Calculated properties

r2SCAN + SOC predicts that tetragonal SnGaCuSe$_4$ (#82) (remark: The undoped crystal's own electrons and holes change the coefficient by 10 μV/K or more up to 10¹⁹ per cm³ at 900 K, and the second set's often at heavier doping and lower temperature too. Those values hang on the gap, and on giving electrons and holes the same relaxation time. r2SCAN usually makes a gap too narrow. HSE06 gives these bands a gap of 1.31 eV) has a undoped conductivity over relaxation time (600 K) of 0.0042 ×10¹⁸ per Ω m s and a undoped conductivity over relaxation time (900 K) of 0.082 ×10¹⁸ per Ω m s.

HSE06 + SOC predicts that triclinic Au$_2$PdF$_6$ (#2) has a undoped conductivity over relaxation time (best conducting, 900 K) of 0.00025 ×10¹⁸ per Ω m s, a undoped conductivity over relaxation time (second, 900 K) of 8.5e-05 ×10¹⁸ per Ω m s and a undoped conductivity over relaxation time (third, 900 K) of 2.4e-05 ×10¹⁸ per Ω m s.

r2SCAN + SOC gives orthorhombic SnRhCuS$_4$ (#74) (remark: The undoped crystal's own electrons and holes change the coefficient by 10 μV/K or more up to 10¹⁸ per cm³ at 600 K and up to 10¹⁹ at 900 K, and the second set's often at heavier doping and lower temperature too. Those values, of which some even have their sign reversed, hang on the gap, and on giving electrons and holes the same relaxation time. r2SCAN usually makes a gap too narrow. HSE06 gives these bands a gap of 1.55 eV) a undoped conductivity over relaxation time (600 K) of 0.0032 ×10¹⁸ per Ω m s and a undoped conductivity over relaxation time (900 K) of 0.10 ×10¹⁸ per Ω m s.

r2SCAN + SOC predicts that Cu2ZrTeSeS (C2/m) (remark: The undoped crystal's own electrons and holes change the coefficient by 10 μV/K or more up to 10¹⁹ per cm³ at 600 K and up to 10¹⁹ at 900 K, and the second set's often at heavier doping and lower temperature too. Those values hang on the gap, and on giving electrons and holes the same relaxation time. r2SCAN usually makes a gap too narrow. HSE06 gives these bands a gap of 0.70 eV) has a undoped conductivity over relaxation time (300 K) of 0.0085 ×10¹⁸ per Ω m s, a undoped conductivity over relaxation time (600 K) of 0.37 ×10¹⁸ per Ω m s and a undoped conductivity over relaxation time (900 K) of 1.5 ×10¹⁸ per Ω m s.